DFT results

MnSnSe3 [No. 11] was studied in r²SCAN+rVV10, where its layer work function equals 5.69 eV, its layer thickness between outermost nuclei equals 6.44 Å, its layer spacing in the crystal equals 9.36 Å and its shortest contact between layers equals 3.73 Å.